Simulation summary

Calculations on Ba2SrSnSe4 (barium strontium tin selenide) (P2/m) with r2SCAN+rVV10 yield a B/G ratio of 1.81, a longitudinal wave speed c_L of 3.92 km/s, a shear sound velocity of 2.21 km/s, an average speed of sound of 2.46 km/s, a Debye temperature T_D of 229 K and a glass limit of κ_lat of 0.46 W m-1 K-1.
With r²SCAN, we obtain for YScTeO6 (P-31c) a B/G ratio of 2.03, a longitudinal wave speed c_L of 6.96 km/s, a shear sound velocity of 3.80 km/s, an average speed of sound of 4.24 km/s, a Debye temperature T_D of 538 K and a glass limit of κ_lat of 1.5 W m-1 K-1.
With r²SCAN, we obtain for YMg2Pd4In (R-3m) (remark: metallic, and in good metals electrons carry most of the heat) a B/G ratio of 3.70, a longitudinal wave speed c_L of 4.28 km/s, a shear sound velocity of 1.91 km/s, an average speed of sound of 2.15 km/s, a Debye temperature T_D of 246 K and a glass limit of κ_lat of 0.66 W m-1 K-1.
With r²SCAN, we obtain for the Sr-Pd-Pt compound Sr2Pd2Pt (Immm) (remark: metallic, and in good metals electrons carry most of the heat) a B/G ratio of 2.65, a longitudinal wave speed c_L of 3.68 km/s, a shear sound velocity of 1.84 km/s, an average speed of sound of 2.07 km/s, a Debye temperature T_D of 216 K and a glass limit of κ_lat of 0.50 W m-1 K-1.
With r²SCAN, we obtain for the Ti-Fe-Ir compound Ti3FeIr2 (P4/mmm) (remark: metallic, and in good metals electrons carry most of the heat) a B/G ratio of 2.19, a longitudinal wave speed c_L of 5.41 km/s, a shear sound velocity of 2.88 km/s, an average speed of sound of 3.22 km/s, a Debye temperature T_D of 395 K and a glass limit of κ_lat of 1.1 W m-1 K-1.
Calculations on the Fe-Ni compound FeNi8 (I4/mmm) with r²SCAN (remark: metallic, and in good metals electrons carry most of the heat) yield a B/G ratio of 2.02, a longitudinal wave speed c_L of 6.31 km/s, a shear sound velocity of 3.45 km/s, an average speed of sound of 3.84 km/s, a Debye temperature T_D of 521 K and a glass limit of κ_lat of 1.5 W m-1 K-1.
Calculations on Ge2SeS (R3m) with r2SCAN+rVV10 yield a B/G ratio of 1.83, a longitudinal wave speed c_L of 3.06 km/s, a shear sound velocity of 1.72 km/s, an average speed of sound of 1.92 km/s, a Debye temperature T_D of 195 K and a glass limit of κ_lat of 0.42 W m-1 K-1.
With r²SCAN, we obtain for the Nb-Mn-Ga compound Nb6MnGa2 (P-62m) (remark: metallic, and in good metals electrons carry most of the heat) a B/G ratio of 2.22, a longitudinal wave speed c_L of 5.67 km/s, a shear sound velocity of 3.01 km/s, an average speed of sound of 3.36 km/s, a Debye temperature T_D of 391 K and a glass limit of κ_lat of 0.99 W m-1 K-1.
With r²SCAN, we obtain for CuZn13 (C2/m) (remark: metallic, and in good metals electrons carry most of the heat) a B/G ratio of 4.53, a longitudinal wave speed c_L of 3.99 km/s, a shear sound velocity of 1.65 km/s, an average speed of sound of 1.86 km/s, a Debye temperature T_D of 230 K and a glass limit of κ_lat of 0.69 W m-1 K-1.
With r²SCAN, we obtain for the Hf-Zr-Co-Rh compound HfZrCoRh (F-43m) (remark: metallic, and in good metals electrons carry most of the heat) a B/G ratio of 2.57, a longitudinal wave speed c_L of 4.80 km/s, a shear sound velocity of 2.43 km/s, an average speed of sound of 2.72 km/s, a Debye temperature T_D of 315 K and a glass limit of κ_lat of 0.81 W m-1 K-1.
With r²SCAN, we obtain for the Ho-Co-Ga compound Ho6Co2Ga (Immm) (remark: metallic, and in good metals electrons carry most of the heat) a B/G ratio of 1.83, a longitudinal wave speed c_L of 3.31 km/s, a shear sound velocity of 1.86 km/s, an average speed of sound of 2.07 km/s, a Debye temperature T_D of 215 K and a glass limit of κ_lat of 0.47 W m-1 K-1.
Calculations on MgMnB2O5 (P-1) with r2SCAN+U yield a B/G ratio of 2.37, a longitudinal wave speed c_L of 7.60 km/s, a shear sound velocity of 3.95 km/s, an average speed of sound of 4.42 km/s, a Debye temperature T_D of 612 K and a glass limit of κ_lat of 1.9 W m-1 K-1.
Calculations on Sc2Zr3Ge4 (P21/c) with r²SCAN (remark: metallic, and in good metals electrons carry most of the heat) yield a B/G ratio of 1.80, a longitudinal wave speed c_L of 5.65 km/s, a shear sound velocity of 3.19 km/s, an average speed of sound of 3.55 km/s, a Debye temperature T_D of 391 K and a glass limit of κ_lat of 0.92 W m-1 K-1.
With r²SCAN, we obtain for Hf4ZrC4 (hafnium zirconium carbide) (I4/m) (remark: metallic, and in good metals electrons carry most of the heat) a B/G ratio of 1.32, a longitudinal wave speed c_L of 6.01 km/s, a shear sound velocity of 3.69 km/s, an average speed of sound of 4.07 km/s, a Debye temperature T_D of 503 K and a glass limit of κ_lat of 1.3 W m-1 K-1.
With r²SCAN, we obtain for BaRhSn5 (P4/mmm) (remark: metallic, and in good metals electrons carry most of the heat) a B/G ratio of 1.73, a longitudinal wave speed c_L of 3.77 km/s, a shear sound velocity of 2.15 km/s, an average speed of sound of 2.39 km/s, a Debye temperature T_D of 240 K and a glass limit of κ_lat of 0.51 W m-1 K-1.
Calculations on Nd2O2Te (I4/mmm) with r²SCAN yield a B/G ratio of 2.03, a longitudinal wave speed c_L of 4.32 km/s, a shear sound velocity of 2.35 km/s, an average speed of sound of 2.63 km/s, a Debye temperature T_D of 282 K and a glass limit of κ_lat of 0.65 W m-1 K-1.